{"compound": "amorphous Hf-La-Sr-O (cation ratio Hf:La:Sr = 59:32:9)", "method": "r2SCAN+rVV10", "remark": "a learned potential made the glass; this method failed its lab check; its conductivities tend to be low", "Allen-Feldman thermal conductivity at 300 K [W/(m K)]": 0.741, "thermal diffusivity at 300 K [mm²/s]": 0.323}
{"compound": "amorphous Al-La-Nb-O (cation ratio Al:La:Nb = 55:29:16)", "method": "r2SCAN+rVV10", "remark": "a learned potential made the glass; this method failed its lab check; its conductivities tend to be low", "Allen-Feldman thermal conductivity at 300 K [W/(m K)]": 0.869, "thermal diffusivity at 300 K [mm²/s]": 0.386}
{"compound": "amorphous Si₃₃.₇La₄.₁Al₂.₈O₂₂.₆N₃₆.₈", "method": "r2SCAN+rVV10", "remark": "a learned potential made the glass; this method failed its lab check; its conductivities tend to be low", "Allen-Feldman thermal conductivity at 300 K [W/(m K)]": 1.04, "thermal diffusivity at 300 K [mm²/s]": 0.515}
{"compound": "amorphous Si70Sr24Al6 oxynitride with 68% N", "method": "r2SCAN+rVV10", "remark": "a learned potential made the glass; this method failed its lab check; its conductivities tend to be low", "Allen-Feldman thermal conductivity at 300 K [W/(m K)]": 0.835, "thermal diffusivity at 300 K [mm²/s]": 0.434}